crystal & space group & functional & result \\
\hline
NaCu$_3$Ru$_2$S$_6$ & C2/m & PET-OMat-S (machine-learned potential) & cell volume V 477.4 Å³; number of formula units Z 2 \\
Ru$_2$PtCuAl$_4$ & C222 & MACE-MPA-0 (machine-learned potential) & cell volume (Z = 2) 224.2 Å³ \\
MgCd$_5$O$_6$ & Cm & MACE-MPA-0 (machine-learned potential) & volume of the unit cell 386.9 Å³; number of atoms in the cell 24 \\
Sr$_4$Ru$_2$CoNiSi$_4$ & C2 & r2SCAN+rVV10 & conventional cell volume (24 atoms) 569.6 Å³ \\
Ge$_3$TaSb$_{23}$Se$_{43}$ & R3 & r2SCAN+rVV10 & cell volume V (hexagonal axes, 210 atoms) 8551 Å³ \\
Sc$_4$TaC$_4$ & C2/m & r2SCAN meta-GGA & unit-cell volume (Z = 4) 493.2 Å³ \\
cobalt dioxide (CoO$_2$) & Pbcn & r2SCAN meta-GGA & cell volume (12 atoms) 100.4 Å³ \\
body-centered cubic rubidium & - & PET-MAD-S 1.6 (machine-learned potential) & unit-cell volume 187.4 Å³; number of atoms in the cell 2; volume per atom 93.69 Å³ \\
MnAgGa$_2$ & P4/mmm & MS2 & unit-cell volume 58.42 Å³; number of atoms in the cell 4 \\
MnAu$_4$Zn$_3$ & P4/mmm & r2SCAN meta-GGA & volume of the unit cell (8 atoms) 126.7 Å³ \\
CaNiAl$_4$Si$_2$ & P$\bar{3}$m1 & r2SCAN meta-GGA & conventional cell volume 451.2 Å³; number of formula units Z 3 \\
B$_4$N$_3$Sb & Imm2 & PBE+D3(BJ) & conventional cell volume (16 atoms) 213.5 Å³; volume per atom 13.34 Å³ \\
ZrGe5N8 & I-4 & GGA-PBEsol & unit cell volume (28 atoms) 336.4 Å³ \\
MgTiPd2Cu2Al2 & P-4m2 & r2SCAN meta-GGA & cell volume V 115.1 Å³; number of formula units Z 1; volume per atom 14.39 Å³ \\
K4AgAuSb2 & C2/m & PET-MAD-S 1.6 (machine-learned potential) & conventional cell volume (Z = 2) 544.3 Å³ \\
AgCu$_4$NiSn$_2$ & Pm & DFT-LDA & cell volume 112.1 Å³; number of formula units Z 1; volume per atom 14.01 Å³ \\